Q: What does r2SCAN with spin–orbit coupling give for ScPtP in No. 62 (remark: The undoped crystal's own electrons and holes change the coefficient by 10 μV/K or more up to 10²⁰ per cm³ at 300 K, up to 10²¹ at 600 K and up to 10²¹ at 900 K, and the second set's often at heavier doping and lower temperature too. Those values, of which some even have their sign reversed, hang on the overlap, and on giving electrons and holes the same relaxation time. r2SCAN can close a real gap. HSE06 gives these bands no gap)?
A: The intrinsic Scc(300 K) is 4 uV/K, the intrinsic Scc(600 K) is 4 uV/K and the intrinsic Scc(900 K) is -2 uV/K.

Task: estimate the HSE06 with spin–orbit coupling result for CdIn2GeN4 in No. 121.
Answer: a-axis Seebeck coefficient αa (undoped, T = 900 K) -498 uV/K and intrinsic Scc(900 K) -523 uV/K

Task: estimate the r2SCAN with spin–orbit coupling result for ordered Sn0.8Ge0.2Se in No. 79 (remark: The undoped crystal's own electrons and holes change the coefficient by 10 μV/K or more up to 10¹⁹ per cm³ at 600 K and up to 10²⁰ at 900 K, and the second set's often at heavier doping and lower temperature too. Those values hang on the gap, and on giving electrons and holes the same relaxation time. r2SCAN usually makes a gap too narrow. HSE06 gives these bands a gap of 0.34 eV).
Answer: a-axis Seebeck coefficient αa (undoped, T = 300 K) -61 uV/K, a-axis Seebeck coefficient αa (undoped, T = 600 K) -8 uV/K, a-axis Seebeck coefficient αa (undoped, T = 900 K) 21 uV/K, intrinsic Scc(300 K) -96 uV/K, intrinsic Scc(600 K) -86 uV/K and intrinsic Scc(900 K) -65 uV/K

Q: What does HSE06 with spin–orbit coupling give for rock-salt PbPo?
A: The intrinsic Seebeck coefficient at 300 K is 65 uV/K, the intrinsic Seebeck coefficient at 600 K is 55 uV/K and the intrinsic Seebeck coefficient at 900 K is 40 uV/K.